r2SCAN predicts that PtSi(110)//Si₀.₅Ge₀.₅(111) interface, Te on Ge/Si site (incorporated dose: 1.25x10^14 at/cm2) (remark: a nearly equal site gives another shift; the Fermi level reaches a band edge; a lone dopant may differ; an idealized interface; this method failed its lab check) has a ΔφBn, doped minus clean interface of -0.47 eV.
HSE06 gives In dopant on the interfacial Ga site of the NiAl(001)/GaAs(001) contact (incorporated dose: 1.56x10^14 at/cm2) (remark: a coarse k-mesh; an idealized interface; the same calculation in r2SCAN failed its lab check on Si and Ge) a ΔφBn, doped minus clean interface of -0.01 eV.
r2SCAN predicts that C in place of Si at the interface of TiSi(001) on Si(111) (1.95×10¹⁴ per cm²) (remark: another sort of site lies lower; a lone dopant may differ; an idealized interface; this method failed its lab check) has a ΔφBn, doped minus clean interface of -0.02 eV.
r2SCAN gives interfacial C on Ge lattice sites at the Al(001)/Ge(001) contact (incorporated dose: 1.55x10^14 at/cm2) (remark: another sort of site lies lower; the Fermi level reaches a band edge; an idealized interface; this method failed its lab check) a ΔφBn, doped minus clean interface of 0.15 eV.
HSE06 gives hydrogen interstitial at the interface between CoSi₂(001) and Si(001), sevenfold structure (incorporated dose: 1.69x10^14 at/cm2) (remark: an idealized interface; the same calculation in r2SCAN failed its lab check) a ΔφBn, doped minus clean interface of -0.01 eV.
r2SCAN gives Pt dopant on the interfacial Zr site of the ZrB₂(0001)/GaN(0001) contact (incorporated dose: 0.71x10^14 at/cm2) (remark: carriers limit the shift; an idealized interface; this method failed its lab check on Si and Ge) a ΔφBn, doped minus clean interface of -0.18 eV.
r2SCAN gives nickel substitution for cobalt at the seven-fold CoSi₂(001)/Si(001) interface (incorporated dose: 1.69x10^14 at/cm2) (remark: an idealized interface; this method failed its lab check) a ΔφBn, doped minus clean interface of -0.03 eV.
HSE06 gives Se in place of Ge or Si at the interface of CoSi2(001) on Si0.5Ge0.5(001) (1.62×10¹⁴ per cm²) (remark: a lone dopant may differ; an idealized interface; the same calculation in r2SCAN failed its lab check) a ΔφBn, doped minus clean interface of 0.05 eV.